crystal, symmetry, functional, bulk modulus B0 [GPa]
Sc₃MgCo, P2₁/m, r²SCAN, 54
Ir2Te3, Pbcn, r²SCAN, 132